Simulation summary

According to DFT-PBEsol, MgCdS2 (space group R3m) has a volume of the conventional unit cell (hexagonal axes) of 283.9 Å³, a number of formula units Z of 3 and a volume per atom of 23.66 Å³.

At the PET-MAD-S 1.6+D3(BJ) (machine-learned potential) level, RbK2H2F (space group I4/mmm) shows a unit cell volume (12 atoms) of 259.9 Å³.

At the PET-OMat-S (machine-learned potential) level, W2Mo2CrC5 (space group Cm) shows a unit cell volume of 403.5 Å³ and a number of atoms in the cell of 40.

At the SCAN level, ZrAuGa2 (space group P4/mmm) shows a volume of the conventional unit cell (4 atoms) of 68.45 Å³.

According to HSE06+D3, Hf4ZrS5Se5 (space group Cm) has a unit-cell volume (30 atoms) of 727.6 Å³ and a volume per atom of 24.25 Å³.

According to optB86b-vdW, Pt3Al (space group I4/mcm) has a unit cell volume of 238.1 Å³, a number of formula units Z of 4 and a volume per atom of 14.88 Å³.

At the PET-MAD-S 1.6 (machine-learned potential) level, TaNbTi2C3 (space group R3m) shows a unit cell volume (hexagonal axes, 21 atoms) of 251.6 Å³.

At the DFT-r2SCAN level, Lu6Mo2Fe9Al (space group P-3m1) shows a cell volume of 298.4 Å³ and a number of formula units Z of 1.

According to DFT-r2SCAN, ilmenite-type CoMnO3 has a volume of the conventional unit cell (hexagonal axes, 30 atoms) of 284.0 Å³.

At the r2SCAN+U level, Na2MoF6 (space group P-31m) shows a conventional cell volume (Z = 1) of 120.9 Å³.

At the DFT-r2SCAN level, YScTe2SeS (space group P1) shows a unit cell volume of 162.2 Å³ and a number of atoms in the cell of 6.

At the MACE-MPA-0 (machine-learned potential) level, Ba2ScBiSn2O9 (space group Cmmm) shows a unit-cell volume (30 atoms) of 427.4 Å³.

At the PET-OMAD-S (machine-learned potential) level, IrCu (space group Pm-3m) shows a unit-cell volume of 25.32 Å³, a number of atoms in the cell of 2 and a volume per atom of 12.66 Å³.

According to DFT-r2SCAN, Y6NiSe3S2 (space group C2/m) has a unit cell volume of 552.2 Å³ and a number of formula units Z of 2.

At the DFT-r2SCAN level, Ta14NbRh (space group Cmmm) shows a cell volume V of 566.1 Å³ and a number of atoms in the cell of 32.

According to r2SCAN+rVV10, GeS (space group I4/m) has a conventional cell volume of 393.8 Å³, a number of formula units Z of 8 and a volume per atom of 24.61 Å³.

At the LAK level, Li2BrCl (space group P4/mmm) shows a unit cell volume (4 atoms) of 75.78 Å³.

According to DFT-PBE, Nb3Fe20B6 (space group Fm-3m) has a volume of the conventional unit cell of 1225 Å³ and a number of atoms in the cell of 116.

At the DFT-PBE level, ScFePd (space group Imma) shows a cell volume V of 193.5 Å³, a number of formula units Z of 4 and a volume per atom of 16.13 Å³.

According to DFT-r2SCAN, Ti2InAl (space group P4/mmm) has a conventional cell volume of 69.94 Å³ and a number of atoms in the cell of 4.

At the DFT-r2SCAN level, YRh2Sn (space group I4/mmm) shows a unit cell volume (8 atoms) of 144.2 Å³.

According to DFT-r2SCAN, RbSrNb2O6 (space group P4/mmm) has a conventional cell volume (10 atoms) of 131.4 Å³.

At the r2SCAN+rVV10 level, Sr2Sn2AsP (space group P4mm) shows a volume of the unit cell of 174.1 Å³ and a number of formula units Z of 1.

According to r2SCAN+rVV10, Ba3CaBr8 (space group P-43m) has a cell volume of 431.3 Å³ and a number of formula units Z of 1.

At the DFT-HSE06 level, Cs2TeI4 (space group I4/mmm) shows a unit-cell volume (14 atoms) of 778.1 Å³.

At the PET-MAD-S 1.6+D3(BJ) (machine-learned potential) level, BaMgH2O2At2 (space group Cm) (remark: doubtful: it relaxed to a cell whose proportions differ from the given one's by over 8%) shows a conventional cell volume (Z = 2) of 378.3 Å³ and a volume per atom of 23.64 Å³.

According to DFT-r2SCAN, VFeCoGa (space group F-43m) (remark: doubtful) has a cell volume (Z = 4) of 185.8 Å³.

At the r2SCAN+rVV10 level, InSbS2 (space group Pm) shows a conventional cell volume of 207.2 Å³ and a number of formula units Z of 2.

At the DFT-r2SCAN level, Cs2ScAlTe4 (space group C2) shows a cell volume of 701.5 Å³ and a number of formula units Z of 2.

According to MACE-MPA-0 (machine-learned potential), HfTaZn (space group Fmmm) has a volume of the unit cell of 426.4 Å³, a number of formula units Z of 8 and a volume per atom of 17.77 Å³.

According to DFT-PBEsol, Mg2Zn2SnWO8 (space group C2/m) has a volume of the conventional unit cell (28 atoms) of 323.1 Å³.

At the DFT-PBEsol level, rock-salt SrSe (space group Fm-3m) shows a unit-cell volume (Z = 4) of 237.8 Å³.